First-principles data

formula & symmetry & case & functional & work of adhesion to Cu(111) by r2SCAN [J/m²] & wetting ratio with Cu(111) by r2SCAN \\
\hline
NiSiTa₃W & Cmm2, No. 35 & partner: Cu(111), face: (0 0 1) & r2SCAN meta-GGA & 3.57 & 1.14 \\